Task: estimate the r²SCAN result for ScInF4 (C2/c).
Answer: unit cell volume (24 atoms) 387.1 Å³ and volume per atom 16.13 Å³

Q: What does PBEsol+D4 give for GaAlP2 (P2/m)?
A: The unit cell volume is 161.8 Å³, the number of atoms in the cell is 8 and the volume per atom is 20.22 Å³.

Q: What does r²SCAN+rVV10 give for KNiIO6 (P312)?
A: The volume of the conventional unit cell (9 atoms) is 126.6 Å³.

Task: estimate the r²SCAN result for the cesium thallium copper fluoride CsTl₂Cu₂F₇ (Immm, no. 71).
Answer: cell volume 390.2 Å³ and number of formula units Z 2